Simulation summary

We ran DFT-r2SCAN on Ca5InSi2 (No. 140) and found that its principal EFG component V_zz at the Si site is 2.57 ×10²¹ V/m² and its EFG asymmetry (Si) is 0.91. When BaSn2O3 (No. 15) (pressure: 2 GPa) is calculated with evGW0@PBEsol, the calculated E_gap is 2.07 eV. When AlCrW2O8 (No. 13) (for T = 600 K) is calculated with r²SCAN+U, the κ_ph is 4.6 W m⁻¹ K⁻¹, the κ_lat without phonon-isotope scattering is 4.6 W m⁻¹ K⁻¹, the κ_lat (grain size 100 nm) is 3.6 W m⁻¹ K⁻¹, the lattice thermal diffusivity α_L is 1.3 mm²/s, the C_V is 3.66 MJ/(m³ K) and the heat-capacity-weighted anharmonic linewidth (% of frequency) is 2.9. We ran r²SCAN+SOC on ordered Mg1.5Cd1.5Pt2Au (No. 139) (remark: doubtful) and found that its ΔE_mix vs. P4/mmm Mg3Pt2Au and P4/mmm Cd3Pt2Au is 0.532 meV per atom. We ran BEEF-vdW on a substitutional S impurity at the Se site (S_{Se}) (site 1 of 2) in MgScSe2 (No. 160) (1-in-14 replacement) (remark: doubtful: it includes the strain energy of another functional's geometry) and found that its substitution energy E_sub is -0.47 eV. When Y2MgSe4 (Fd-3m) is calculated with r²SCAN+rVV10 and r²SCAN, the conduction-band Fröhlich electron–phonon coupling constant is 1.26, the electron polaron stabilization energy is 40 meV, the polaronic electron mass is 0.48 mₑ, the hole–LO-phonon Fröhlich coupling α_h is 1.89, the binding energy E_pol of a hole polaron is 60 meV and the hole polaron effective mass is 1.5 mₑ. When D03 YMg3 (Fm-3m) is calculated with DFT-r2SCAN, the Bader volume averaged over Y sites is 24.1 Å3 and the Bader volume averaged over Mg sites is 24.5 Å3. When holes in Y3Si6N11 (P4bm) is calculated with r²SCAN + spin-orbit coupling, the maximum power factor divided by relaxation time at 300 K is 6.7 ×10¹⁰ W/(m K² s), the maximum power factor divided by relaxation time at 600 K is 13 ×10¹⁰ W/(m K² s) and the maximum power factor divided by relaxation time at 900 K is 16 ×10¹⁰ W/(m K² s). We ran DFT-r2SCAN on B4P3Sb (No. 38) (under uniaxial strain of +1.5% in the [001] direction, other dimensions fixed) and found that its calculated lowest direct band-gap energy E_dir is 0.795 eV. When a freestanding sheet of ordered GaTe0.5S0.5 (No. 164) (2L) is calculated with rev-vdW-DF2, the surface ionization energy is 5.52 eV. We ran DFT-r2SCAN on CaZn10Al2 (No. 69) and found that its Bader volume averaged over Ca sites is 13.8 Å3, its Bader volume averaged over Zn sites is 16.5 Å3 and its Bader volume averaged over Al sites is 12.8 Å3. When p-type conduction in ZnBeS2 (No. 31) is calculated with HSE06 + spin-orbit coupling, the maximum PF/τ at 600 K with a Seebeck coefficient of at least 100 μV/K in magnitude is 19 ×10¹⁰ W/(m K² s). We ran DFT-r2SCAN on La2ThS5 (No. 62) and found that its atomic volume is 24.4 Å3/atom. We ran DFT-r2SCAN on MgMn4S8 (No. 166) and found that its DOS at the Fermi level is 0.23 per eV per atom. When a substitutional Nb impurity at the Th site (Nb_{Th}) in K2ThSeS2 (No. 12) is calculated with DFT-HSE06, the ε(2-/1-) − E_v is 3.39 eV and the E_c − ε(2-/1-) is 0.28 eV. When wolframite-type indium vanadate (No. 13) is calculated with GW (G₀W₀@r²SCAN), the calculated smallest valence-to-conduction band separation at the same k-point is 2.96 eV, the Z factor at the valence band edge is 0.72, the Z factor at the conduction band edge is 0.71, the calculated E_g^SOC is 2.96 eV and the calculated direct band gap with SOC is 2.96 eV. When Zn2SnGeN4 (Pmn21) (at 600 K) is calculated with DFT-r2SCAN, the third- to second-order force ratio F_3/F_2 in percent at classical thermal displacements is 21, the 4ph percentage of the scattering rate of heat-carrying modes is 9 and the percentage contribution of tunneling to thermal conductivity is 2. When Hg2Zn5S7 (I-4m2) (-2% biaxial strain in the (001) plane) is calculated with DFT-PBEsol, the hole eff. mass (directional harmonic avg.) is 0.323 mₑ, the total energy per atom referenced to zero strain is 4.058 meV per atom and the average in-plane stress (tensile positive) is -1.588 GPa. When NbCo4Au (No. 216) is calculated with DFT-r2SCAN, the average partial charge on niobium by Bader partitioning is 1.28 e, the average partial charge on cobalt by Bader partitioning is -0.12 e and the average partial charge on gold by Bader partitioning is -0.82 e. When Sr3Mn4O12 (No. 164) is calculated with r²SCAN+U, the formation enthalpy is -2.16 eV per atom. We ran DFT-r2SCAN on Sm2Rh3Ge5 (Ibam) and found that its elastic constant C11 is 213 GPa, its elastic constant C12 is 109 GPa, its elastic constant C13 is 103 GPa, its elastic constant C22 is 217 GPa, its elastic constant C23 is 105 GPa and its elastic constant C33 is 159 GPa. We ran DFT-r2SCAN on AgAu2Zn8 (No. 71) and found that its average partial charge on silver by Bader partitioning is -0.38 e, its average partial charge on gold by Bader partitioning is -1.01 e and its average partial charge on zinc by Bader partitioning is 0.30 e. We ran DFT-PBEsol on PtTe (P63mc) and found that its phonon-limited resistivity along the most conductive direction at 300 K, including spin-orbit coupling is 20.69 uOhm cm, its ρ_max/ρ_min over crystal directions (SOC included) is 7.08, its electrical resistivity due to phonon scattering at 77 K in the Ziman approximation, with spin-orbit interaction is 6.09 uOhm cm, its temperature coefficient of the phonon-limited resistivity at 300 K with spin-orbit coupling is 0.345 % per K, its τ_Drude (300 K, SOC) is 9.1 fs and its ħω_p (PBEsol+SOC) is 4.31 eV. We ran r²SCAN+rVV10 shifted to the HSE06 gap on Cu3InTiTe4 (P21/m) and found that its calculated offset of the absorption onset above the band gap is 0.59 eV, its optical absorption edge at 10 μm⁻¹ (direct transitions only) is 1.86 eV, its direct-transition absorption coefficient α(589 nm) is 26 per μm and its ideal PCE at 0.5 μm absorber thickness (direct transitions only) is 16.9 %.